Simulation summary

| Formula | Symmetry | Theory | Calculated least direct gap [eV] |
|---|---|---|---|
| Bi2MgGeTe5 | P3m1 | HSE | 1.43 |
| BaCa2Cl6 | P-31m | HSE | 7.03 |